Calculated properties

r2SCAN shifted to the HSE06 gap predicts that RbNdF$_{4}$ [Pnma] has an index of refraction for a-polarized light (589 nm) of 1.53, a refractive index along the b axis at 589 nm of 1.54 and a n (E ∥ c, λ = 589 nm) of 1.54.

r2SCAN with HSE06 band edges gives a N$_{\mathrm{S}}$ center in Cu$_{6}$SnWS$_{8}$ [F-43m] (Wyckoff position 16e at (0.88, 0.88, 0.88)) an unpaired-spin count for q = 0 of 1 and an unpaired-spin count for q = -1 of 0.00.

DFT-r2SCAN gives BaWO$_{4}$ [P2$_{1}$/c] a Ba RMS displacement per axis at 0 K of 0.038 Å, a W RMS displacement per axis at 0 K of 0.029 Å and an O RMS displacement per axis at 0 K of 0.060 Å.

r2SCAN+U predicts that a neutral V$_{\mathrm{Mo}}$ center in BaMo(AsO$_{4}$)$_{2}$ [C2/m] (Mo-rich chemical potentials) has an E$_{form}$ of 8.57 eV.